First-principles data

TaCoIrCu [F-43m] by r²SCAN (remark: elastically unstable) => density 15 g/cm^3